DFT results

Compound	Space group	System	Method	Remark	Result
rhombohedral Zr3InN	R-3c	-	DFT-r2SCAN	elastically unstable	ρ 7.29 g/cm^3
amorphous As9S85Se6	-	-	r2SCAN+rVV10	a learned potential made the glass	mass density 2.349 g/cm^3; elastic modulus 10.286 GPa; average coordination number 2.080; mean bond length ⟨d⟩ 2.131 Å; per-atom formation energy 0.064 eV/atom
tetragonal NiCu2Zn3	P4/mmm	-	DFT-r2SCAN	-	ρ 8.689 g/cm^3; mean nearest-neighbour distance 2.525 Å; unit-cell parameter a 2.686 Å; cell parameter along the c axis 10.12 Å; avg. NN distance at the Cu site (13 neighbors) 2.663 Å
orthorhombic RuAu4Cu3	Pmmm	-	DFT-r2SCAN	-	ρ 15.04 g/cm^3; mean nearest-neighbour distance 2.670 Å; unit-cell parameter a 2.752 Å; b 4.671 Å; cell parameter along the c axis 9.270 Å; avg. NN distance at the Ru site (12 neighbors) 2.830 Å
monoclinic BaSr6Ca5	C2/m	-	DFT-r2SCAN	-	ρ 2.31 g/cm^3
rhombohedral Cs7K2Ag3As2I6	R-3m	-	r2SCAN+rVV10	-	ρ 4.55 g/cm^3; decomposition energy (negative if stable) 80 meV atom⁻¹; cohesive energy of the solid 2.75 eV/atom
cubic antiperovskite Ca3GeO	-	-0.75% uniaxial strain along [001]	DFT-HSE06	-	ρ 3.321 g/cm^3; mean nearest-neighbour distance 2.546 Å; shortest O–neighbor distance in the first coordination shell 2.341 Å; longest O bond length in the first coordination shell 2.361 Å; mean transverse strain ε_trans 0.125 %
non-crystalline Se-Ge (6 at.% Ge, balance Se)	-	-	r2SCAN+rVV10	a learned potential made the glass	mass density 4.157 g/cm^3; elastic modulus 11.3 GPa; average coordination number 2.12; mean bond length ⟨d⟩ 2.365 Å; per-atom formation energy 0.0430 eV/atom